DFT results

[r2SCAN] PtMn3N antiperovskite, (111) slab, top layer N, then Mn3Pt and, on the other side, top layer Mn3Pt, then N: mean surface energy = 1.75 J/m², mean tensile surface stress averaged over directions = 1.1 N/m
[r²SCAN+rVV10] cubic In8SbAs7 (F-43m, No. 216), (110) slab, top layer In4SbAs3, then In4As4 and, on the other side, top layer In4As4, then In4SbAs3: mean surface energy = 0.66 J/m², mean tensile surface stress averaged over directions = 0.5 N/m
[r2SCAN] hexagonal AuScSi (P-6m2, No. 187), (10-10) slab, top layer half a layer of Sc, then Au and, on the other side, top layer half a layer of Sc, then Si: mean surface energy = 1.71 J/m², mean tensile surface stress averaged over directions = -0.4 N/m
[r2SCAN] TiPtGa (P63/mmc), (0001) surface, ending in half a plane of Ti over PtGa: mean surface energy = 1.40 J/m², mean tensile surface stress averaged over directions = 0.7 N/m